Task: estimate the r2SCAN+rVV10 result for SiAsTe3 (space group P2/m).
Answer: density 4.51 g/cm³, energy above competing phases 48 meV/atom and cohesive energy 3.07 eV/atom

Task: estimate the r2SCAN result for the Mn-Co-Rh-Be compound MnCoRh3Be (space group P4/nmm, #129).
Answer: density 9.63 g/cm³, energy above competing phases 40 meV/atom, cohesive energy 5.00 eV/atom and states at Fermi level 0.65 per eV per atom

Task: estimate the r2SCAN+D4 result for Ga9Sb7H2Te2 (space group Amm2, #38).
Answer: density 5.26 g/cm³ and energy above competing phases 38 meV/atom

Task: estimate the r2SCAN+rVV10 result for K2GdF5 (space group Cmcm).
Answer: density 4.02 g/cm³, energy above competing phases 76 meV/atom and cohesive energy 5.01 eV/atom

Task: estimate the r2SCAN result for Pb2HgTe3 (lead mercury telluride) (space group P-3m1, #164).
Answer: density 8.448 g/cm³, mean distance to the nearest neighbour 3.176 Å, lattice constant a 4.541 Å, lattice constant c 10.98 Å and mean distance from the Hg site to its 6 nearest neighbours 3.107 Å

Task: estimate the PBE result for Mg2Si (space group Cmmm).
Answer: density 2.23 g/cm³, energy above competing phases 218 meV/atom, cohesive energy 2.46 eV/atom and states at Fermi level 0.44 per eV per atom
Experimentally, Mg2Si (Fm-3m) has a density of 1.94 g/cm³ (300 K).

Task: estimate the r2SCAN+U result for FeRhO4 (iron rhodium oxide) (space group I4_1md, #109).
Answer: density 6.01 g/cm³, energy above competing phases 76 meV/atom and states at Fermi level 0.26 per eV per atom

Q: What does r2SCAN give for Tl2MgO4 (space group P4122)?
A: The density is 8.64 g/cm³, the energy above competing phases is 19 meV/atom and the cohesive energy is 3.85 eV/atom.

Q: What does r2SCAN give for MgLi2GeO4 (space group Imma, #74)?
A: The density is 4.17 g/cm³, the energy above competing phases is 59 meV/atom and the cohesive energy is 4.81 eV/atom.

Q: What does vdW-DF3-opt2 give for ZrNI (space group R-3m)?
A: The density is 6.16 g/cm³ and the energy above competing phases is -120 meV/atom.
When ZrNI (FeOCl type, Pmmn) is measured, the density is 5.31 g/cm³ (X-ray density, X-ray powder diffraction).

Task: estimate the PBE result for CsTh3Sb4 (cesium thorium antimonide) (space group R-3m, #166).
Answer: density 7.31 g/cm³, cohesive energy 4.58 eV/atom and states at Fermi level 0.37 per eV per atom

Q: What does r2SCAN give for Ru2VSb (space group Fm-3m)?
A: The density is 10.32 g/cm³, the energy above competing phases is 72 meV/atom and the cohesive energy is 5.17 eV/atom.

Task: estimate the r2SCAN+rVV10 result for Cs2Al5F17 (cesium aluminum fluoride) (space group Immm, #71).
Answer: density 3.58 g/cm³, energy above competing phases 40 meV/atom and cohesive energy 5.24 eV/atom

Task: estimate the PBE result for Na2OsC2 (sodium osmium carbide) (space group P-3m1, #164).
Answer: density 4.48 g/cm³, energy above competing phases 651 meV/atom, cohesive energy 4.61 eV/atom and states at Fermi level 0.66 per eV per atom

Task: estimate the r2SCAN result for BaTa2Se4 (barium tantalum selenide) (space group Cmm2, #35).
Answer: density 7.70 g/cm³ and cohesive energy 5.31 eV/atom

Task: estimate the r2SCAN result for the Li-Au-Bi compound Li2AuBi (space group Cmcm, #63).
Answer: density 8.22 g/cm³, energy above competing phases 33 meV/atom, cohesive energy 2.68 eV/atom and states at Fermi level 0.04 per eV per atom